DFT results

Task: estimate the the study of a defect in HSE06 (with r2SCAN's lattice and size correction) result for H at an interstitial site (H_i) in cubic ordered Mg0.25Cd0.75O [P-43m].
Answer: formation energy of interstitial H⁺ at the valence band maximum (HSE06, relative to H2 gas) -1.50 eV